Simulation summary

crystal, symmetry, system, functional, remark, result
YAu₄Zn₂, "I4/mmm, #139", -, r²SCAN, -, interband ε2 (3 eV) 12; interband ε2 (5 eV) 5.9
Hf2V2C3, C2/m, -, r²SCAN, -, colour CIELAB (L*) 74; colour CIELAB (a*) 3; colour CIELAB (b*) 7; colour CIELAB (C*) 7
BaLaAuTe2Se, Cmcm, -, HSE, -, computed band gap 1.48 eV
BaLa₂PtO₅, "P4/mbm, #127", "(100) slab, terminated by La over 2 O, from the bulk band edges", HSE, "The ionisation energy lies outside the usual range, so it may be wrong", surface electron affinity -1.67 eV